DFT results

With MACE-MPA-0 (machine-learned potential), we obtain for monoclinic RbK2TlBr4 (P2/m) (+3.6% biaxial strain in the (001) plane, other dimensions held) an energy relative to the unstrained cell of 8.002 meV/atom and a mean in-plane stress, positive in tension of 0.873 GPa.
Calculations on Cu3Au-type Pd3Sn (+3% biaxial strain in the (110) plane) with vdW-DF3-opt1 yield an energy relative to the unstrained cell of 22.63 meV/atom and a mean in-plane stress, positive in tension of 7.657 GPa.